Computed values

ScAg2In (Fm-3m)
functional: r²SCAN
cell volume V (Z = 4): 306.1 Å³
volume per atom: 19.13 Å³

TaW3N4 (Amm2)
functional: PBEsol
cell volume V: 163.1 Å³
number of atoms in the cell: 16